r2SCAN run on orthorhombic BaMg4Ag in Pmma, No. 51 finished: (ρλ)_max (worst transport axis) = 33.5 ×10⁻¹⁶ Ω m²
PBEsol run on tetragonal Ti2MnPt2CuAl2 in P-4m2, No. 115, neutral Pt vacancy (V_{Pt}) (site 2 of 2), 32 atoms per supercell, pure elements as reference finished: defect formation energy = 2.62 eV
r²SCAN+rVV10 run on cubic TiW(100) [bcc (100)]/orthorhombic AuSn4(010) stack finished: work of separation (WoS) = 2.86 J/m², shortest nearest-neighbour distance across the interface = 2.68 Å, ΔΦ (TiW relative to AuSn4) = -0.638 eV
r2SCAN run on Ba2Ag5Ga4 in Fmmm finished: real permittivity ε′ at 633 nm = -8.3, absorptive part ε2 of the complex permittivity for 633 nm light = 16
r2SCAN run on orthorhombic La2Ag5Zn5 in Pmmm, No. 47 finished: number of 5d electrons per lanthanum atom in filled states = 2.7, centre of gravity of the occupied La 5d states with respect to the Fermi energy = -2.00 eV, number of 4f electrons per lanthanum atom in filled states = 0.1, centre of gravity of the occupied La 4f states with respect to the Fermi energy = -2.20 eV, number of 4d electrons per silver atom in filled states = 9.8, centre of gravity of the occupied Ag 4d states with respect to the Fermi energy = -5.23 eV
r2SCAN run on orthorhombic Ni3Pt in Pmmm, No. 47 finished: mean Bader atomic volume of nickel = 10.5 Å^3, mean Bader atomic volume of platinum = 16.2 Å^3
r2SCAN run on rhombohedral BaAu3 in R-3m, No. 166 finished: real permittivity ε′ at 633 nm = -6.8, absorptive part ε2 of the complex permittivity for 633 nm light = 8.7
rev-vdW-DF2 run on triclinic HfTeSe2S2 in P-1, No. 2 finished: theoretical energy gap = 0.77 eV
r²SCAN with HSE06 band edges run on AgZn2GaSe4 in I-42m, Si on Ga's site, in the growth that favours it most finished: formation energy at the VBM for charge state +1 = -0.59 eV, formation energy at the VBM for charge state 0 = 1.23 eV, formation energy at the VBM for charge state -1 = 3.67 eV
r2SCAN run on TiRe/AlGaN2(000-1) contact finished: interface energy = 1.03 J/m²
r2SCAN run on Sc2VB5 in Cmcm finished: magnetic moment per atom = 0.00 μB per atom
LDA run on rhombohedral ordered In0.2Ga0.8P0.8Sb0.2 in R3m, No. 160 finished: average volume per atom = 22.1 Å3/atom
HSE06 run on orthorhombic WCuAl in Imma, No. 74 finished: density of states within about 0.2 eV of the Fermi energy = 0.225 states/eV per atom
r2SCAN run on trigonal ZrNi3Zn2 (10-10) surface in P-3m1, No. 164, d_slab = 10.8 Å finished: average nearest-neighbor distance = 2.454 Å, film thickness (nucleus to nucleus) = 9.992 Å, minimum atomic pair distance r_min = 2.390 Å
r²SCAN + SOC run on tetragonal ScNbCo2 in P4/mmm, No. 123 finished: magnetic anisotropy constant K = -0.21 MJ/m³, magneto-crystalline anisotropy energy E_MCA = -0.039 meV per magnetic atom, net spin magnetization = 0.41 T
PBEsol run on CuAu-ordered copper indium sulfide in P-4m2, No. 115, (001) biaxial strain, ε = -0.5% finished: lowest zone-center optical phonon frequency (negative if imaginary) = 65.29 cm⁻¹
r2SCAN run on orthorhombic CaYCu4 in Imm2, No. 44 finished: CIELAB lightness L* = 83, a* (CIELAB colour) = 2, b* = 9, chroma C* = 9
r²SCAN+rVV10 run on rhombohedral Ac2GeI2 in R-3m, No. 166 finished: theoretical direct gap Eg,dir with spin-orbit coupling included = 0.60 eV
r2SCAN run on cubic Y4RhAl12 in Im-3m, No. 229 finished: average volume per atom = 18.7 Å3/atom
r2SCAN run on triclinic ZnVO3 (010) surface in P-1, No. 2, top layer O, then VO finished: mean of the two principal surface stresses (tension positive) = 2.1 N/m
r²SCAN + SOC run on orthorhombic BaVO3Cl in Pnma, No. 62, free holes finished: Seebeck coefficient α for a doping density of 1e+18/cm³ at 900 K = 788 uV/K, Seebeck coefficient α for a doping density of 1e+19/cm³ at 900 K = 589 uV/K, Seebeck coefficient α for a doping density of 1e+20/cm³ at 900 K = 391 uV/K, Seebeck coefficient α for a doping density of 1e+21/cm³ at 900 K = 191 uV/K
r2SCAN run on La4YMg2 in R-3m finished: bandwidth of hyperbolic dispersion = 0.00 eV, mean interband ε″ (800–2500 nm) = 46
r2SCAN run on rhombohedral Co3CuAl3 in R3m, No. 160, uniaxial strain ε = +1.5% along [0001] finished: density of states within about 0.2 eV of the Fermi energy = 0.566 states/eV per atom, spin polarization ratio near the Fermi energy = -46.85 %, maximum site-projected spin moment = 2.003 μB
r²SCAN + SOC run on AgPb2Br5 in C2/c, electrons finished: maximum power factor divided by relaxation time at 300 K = 11 ×10¹⁰ W/(m K² s), maximum power factor divided by relaxation time at 600 K = 16 ×10¹⁰ W/(m K² s), maximum power factor divided by relaxation time at 900 K = 16 ×10¹⁰ W/(m K² s)